Computed values

At the PBEsol+D3(BJ)-ATM level, RuRh in P4/mmm shows a cell volume (Z = 1) of 26.37 Å³.
According to PBEsol, rock-salt titanium(IV) carbide in Fm-3m has a cell volume (Z = 4) of 79.39 Å³.
At the PBEsol level, hcp scandium in P6_3/mmc shows a unit-cell volume of 47.17 Å³ and a number of atoms in the cell of 2.
According to HISS, MgAg2SiS4 in I-4 has a cell volume V (16 atoms) of 346.9 Å³.
At the r2SCAN level, BaSF in C2/m shows a unit-cell volume of 273.7 Å³ and a number of formula units Z of 4.
At the PET-MAD-S 1.6 (machine-learned potential) level, SnGe2Se3 in P3m1 (remark: doubtful: it relaxed to a cell whose proportions differ from the given one's by over 8%) shows a volume of the unit cell (6 atoms) of 151.8 Å³.
At the PET-OMat-S (machine-learned potential) level, BaSnSTe in Pmm2 shows a cell volume V (8 atoms) of 285.7 Å³ and a volume per atom of 35.72 Å³.
According to LDA, MnTiO4 in Cmmm has a unit-cell volume (12 atoms) of 113.9 Å³ and a volume per atom of 9.493 Å³.